DFT results

We ran r2SCAN+rVV10 on Si<sub>0.56</sub>Al<sub>0.37</sub>Zr<sub>0.07</sub>O<sub>1.656</sub>N<sub>0.106</sub> glass (remark: a learned potential made the glass) and found that its vibrational entropy at 300 K is 1.67 k_B per atom and its zero-point energy (ZPE) is 97.8 meV/atom.